Computed values

| compound | space group | system | theory | remark | result |
|---|---|---|---|---|---|
| strontium orthotellurate (Sr$_{3}$TeO$_{6}$) | P2$_{1}$/c, #14 | interstitial H (H$_{i}$) | derived from HSE06, and from the study of a defect (r2SCAN, against HSE06's band edges) | - | formation energy of H⁺ with the Fermi level at the H donor level 2.22 eV |
| Cr$_{6}$GaGe | Pm-3, #200 | - | r²SCAN | - | bulk elastic modulus 84 GPa |
| NiAsF | P21 | - | r2SCAN and PBEsol+U | - | maximum longitudinal piezoelectric stress coefficient 0.19 C/m2; piezoelectric coefficient d$_{33}$ maximized over crystal orientation 5.1 pC/N; maximum shear piezoelectric charge constant 7.9 pC/N; magnitude of the hydrostatic piezoelectric coefficient d$_{h}$ 0.0 pC/N; maximum longitudinal piezoelectric voltage coefficient 10.7 mV m/N; largest squared thickness coupling factor 0.1 % |
| BiMg2VO6 | Pnma | - | GGA-PBEsol | - | lattice parameter a 12.177 angstrom; b lattice parameter 5.451 angstrom; length of lattice vector c 7.926 angstrom |
| LaAu$_{10}$Zn$_{2}$ | Fmmm, #69 | - | r²SCAN | - | CIELAB lightness L* 87; a* coordinate in CIELAB color space -3; CIE 1976 b* coordinate 15; C* 15 |
| Tm2O2Se | P-3m1 | - | HSE | - | max. atomic spin moment m$_{s}$ 1.977 μB |
| Zn$_{3}$Ga | I4/mmm, #139 | - | r²SCAN | - | average Zn Bader charge 0.04 e; average Ga Bader charge -0.12 e |
| SrNiSb | C2/m, #12 | 121Sb Mössbauer effect | r2SCAN+rVV10 | - | Sb IS vs. InSb 1.44 mm/s; Mössbauer quadrupole coupling of antimony -3.17 mm/s; EFG V$_{zz}$ (Sb) 7.23 ×10²¹ V/m²; antimony electric field gradient (EFG) asymmetry parameter 0.03 |
| ScTi3C4 | Pm-3m | - | r²SCAN | - | electrical resistivity due to phonon scattering at room temperature in the direction of highest conductivity, calculated with r²SCAN 10.13 μΩ-cm; ratio of the largest to the smallest principal resistivity calculated with r2SCAN 1.00; phonon-limited resistivity at 77 K from the Ziman formula (r2SCAN) 0.31 μΩ-cm; phonon-limited TCR at room temperature 0.531 % per K; Drude momentum relaxation time at room temperature calculated with r²SCAN 18.4 fs; intraband plasma energy at the r2SCAN level 5.13 eV |
| Pt$_{2}$TiIn | Pmmn, #59 | - | r²SCAN | - | interband ε$_{2}$ averaged over 800–2500 nm 33 |
| MgZrN$_{2}$ | R-3m, #166 | Ni-for-Zr substitution (Ni$_{Zr}$) | HSE | further charges may be stable | transition level ε(−/0) measured from the VBM 0.44 eV; transition level ε(−/0) measured down from the CBM 1.60 eV; transition level ε(2−/−) measured from the VBM 0.51 eV; transition level ε(2−/−) measured down from the CBM 1.53 eV |
| LiCoInF$_{6}$ | P4$_{2}$nm, #102 | - | r2SCAN+U | - | electron effective mass in the ab plane 0.61 mₑ; conduction-band effective mass along c 0.58 mₑ |
| Y$_{3}$AgAu$_{2}$Zn$_{2}$In | Amm2, #38 | - | r²SCAN | - | stiffness coefficient c$_{11}$ 101 GPa; stiffness coefficient c$_{12}$ 78.4 GPa; stiffness coefficient c$_{13}$ 77.8 GPa; stiffness coefficient c$_{22}$ 130 GPa; stiffness coefficient c$_{23}$ 63.7 GPa; stiffness coefficient c$_{33}$ 129 GPa |
| HfNiCuAl | P-3m1 | - | r²SCAN | - | unscreened Drude plasma frequency ħω_p 3.68 eV; lowest unscreened intraband plasma energy over electric-field directions 2.52 eV; energy of the lowest plasmon mode 15.35 eV; solar absorptivity of the opaque material 49 %; luminous transmittance T$_{lum}$ for a 10 nm thin film 25 %; hyperbolic spectral bandwidth Δ(ħω) 0.00 eV |
| Sr$_{3}$PrRhO$_{6}$ | R-3c, #167 | - | r²SCAN | 4f levels left out | E_above_hull 0.0 meV per atom; D$_{calc}$ 6.17 g/cm³ |
| TaNbV2Cr2 | P-4m2 | 2 + 2 superlattice | GGA-PBEsol | - | E$_{f}$ -0.1 eV per atom |